At the r2SCAN+rVV10 level, Pb2P2Se6 (lead hexaselenohypodiphosphate) (space group R-3, no. 148) shows a magnetic moment of 0.00 μB per atom.

At the DFT-r2SCAN level, AlRuO4 (space group C2/m) shows a magnetic moment of 0.00 μB per atom.